Simulation summary

Formula  Symmetry  Method  Remark  Bulk over shear modulus  Longitudinal sound speed [km/s]  Transverse sound speed [km/s]  Mean sound speed [km/s]  Debye temperature [K]  Minimum lattice thermal conductivity [W/(m K)]
scandium bismuth telluride Sc₆Bi₅Te  C2/m, no. 12  r2SCAN+rVV10  metallic, and in good metals electrons carry most of the heat  1.69  3.98  2.29  2.54  254  0.54
erbium iron germanide ErFe₆Ge₆  P6/mmm, no. 191  DFT (r2SCAN)  metallic, and in good metals electrons carry most of the heat  1.55  5.35  3.15  3.49  429  1.1
tin tantalum selenide SnTaSe₂  P6₃/mmc, no. 194  DFT (r2SCAN)  metallic, and in good metals electrons carry most of the heat  2.36  3.61  1.88  2.10  218  0.50
magnesium ruthenium silicide MgRu₂Si₂  P4/mbm, no. 127  DFT (r2SCAN)  metallic, and in good metals electrons carry most of the heat  2.38  6.73  3.49  3.91  486  1.3
SrPdAu₁₁ intermetallic  C2/m, no. 12  DFT (r2SCAN)  metallic, and in good metals electrons carry most of the heat  5.24  3.14  1.22  1.39  154  0.43
scandium vanadium oxide ScV₃O₉  C2/c, no. 15  DFT (r2SCAN)  -  1.44  4.97  2.98  3.30  386  0.94
TiTaMnRu intermetallic  F4̄3m, no. 216  DFT (r2SCAN)  metallic, and in good metals electrons carry most of the heat  2.04  5.98  3.26  3.64  445  1.2
wurtz-stannite SnCdLi₂S₄  -  DFT (r2SCAN)  -  2.42  4.25  2.19  2.46  258  0.60
nickel zirconium sulfide NiZr₂S₄  Cm, no. 8  DFT (r2SCAN)  -  1.74  5.50  3.14  3.49  387  0.91
MnPt2Sn4  R-3m  DFT (r2SCAN)  metallic, and in good metals electrons carry most of the heat  2.22  3.87  2.06  2.30  245  0.57
Ti₅MnCo₆ intermetallic  Cmmm, no. 65  DFT (r2SCAN)  metallic, and in good metals electrons carry most of the heat  1.72  6.50  3.72  4.13  522  1.4
Y3Pd7Ga4  C2/m  DFT (r2SCAN)  metallic, and in good metals electrons carry most of the heat  2.84  4.59  2.25  2.52  288  0.74
magnesium platinum germanide Mg₄Pt₇Ge₆  Im3̄m, no. 229  DFT (r2SCAN)  metallic, and in good metals electrons carry most of the heat  2.20  4.51  2.40  2.68  315  0.81
HS₂IO₈  P2₁/c, no. 14  r2SCAN+rVV10  -  1.63  3.38  1.97  2.18  272  0.72
CaNiGa₃ intermetallic  I4mm, no. 107  DFT (r2SCAN)  metallic, and in good metals electrons carry most of the heat  2.29  4.67  2.45  2.74  312  0.78
TbTe (terbium monotelluride)  Fm3̄m, no. 225  r2SCAN+rVV10  metallic, and in good metals electrons carry most of the heat  2.72  3.60  1.79  2.01  195  0.42
palladium bismuth antimonide Pd₅Bi₂Sb₂  C2/m, no. 12  DFT (r2SCAN)  metallic, and in good metals electrons carry most of the heat  5.13  3.07  1.21  1.37  150  0.42
nickel scandium fluoride NiScF₅  C2/c, no. 15  r2SCAN+U  -  2.47  6.74  3.46  3.87  493  1.4
YPS  Pnma, no. 62  DFT (r2SCAN)  -  1.53  6.17  3.64  4.04  443  1.0
Cu₂O₇Se₂  Pba2, no. 32  r2SCAN+rVV10  -  1.59  4.16  2.43  2.70  349  0.95
SrCaCu₂ intermetallic  R3m, no. 160  r2SCAN+rVV10  metallic, and in good metals electrons carry most of the heat  2.28  3.52  1.85  2.07  202  0.43
BaScSe2F  P4/mmm  DFT (r2SCAN)  -  1.58  4.95  2.90  3.21  332  0.72
rhodium vanadium selenide RhV₂Se₄  C2/m, no. 12  DFT (r2SCAN)  metallic, and in good metals electrons carry most of the heat  1.70  4.63  2.65  2.95  331  0.78
lanthanum indium gallium oxide La₂InGaO₆  P2₁/c, no. 14  DFT (r2SCAN)  -  2.36  6.08  3.17  3.54  449  1.3
Mg₇Cu intermetallic  P6̄m2, no. 187  DFT (r2SCAN)  metallic, and in good metals electrons carry most of the heat  1.69  5.86  3.37  3.74  407  0.94
cobalt rhodium arsenide CoRhAs₂  P2₁/m, no. 11  DFT (r2SCAN)  metallic, and in good metals electrons carry most of the heat  2.08  5.47  2.96  3.30  403  1.1
copper cobalt fluoride Cu₂CoF₆  C2/m, no. 12  r2SCAN+U  -  2.92  4.63  2.25  2.52  327  0.96
cesium yttrium bismuth sulfide Cs₂Y₂Bi₂S  I4/mmm, no. 139  r2SCAN+rVV10  metallic, and in good metals electrons carry most of the heat  1.99  2.91  1.59  1.78  157  0.30
gadolinium nickel germanide GdNiGe₃  Cmmm, no. 65  DFT (r2SCAN)  metallic, and in good metals electrons carry most of the heat  1.49  5.00  2.97  3.29  373  0.88
half-Heusler IrTiAs  -  DFT (r2SCAN)  -  2.65  5.22  2.62  2.94  339  0.88
indium gallium sulfide InGaS₂  C2/c, no. 15  r2SCAN+rVV10  -  2.06  3.19  1.73  1.93  200  0.45
lithium nickel oxide Li₂NiO₂  P3̄m1, no. 164  r2SCAN+U  -  1.55  7.58  4.47  4.95  728  2.2